DFT results

Crystal & Space group & Method & Result \\
\hline
Ti2ZrN3 & P-6m2, hexagonal & GAM & cell volume 126.7 Å³; number of formula units Z 2; volume per atom 10.56 Å³ \\
Ba2TiZrO6 & P4/mmm & GGA-PBEsol & cell volume (10 atoms) 135.6 Å³ \\
Al2In4B2Sb3As5 & Amm2, orthorhombic & GGA-PBEsol & cell volume (Z = 2) 813.6 Å³ \\
Al2NiRu & P4/mmm, tetragonal & r²SCAN & cell volume 50.35 Å³; number of atoms in the cell 4 \\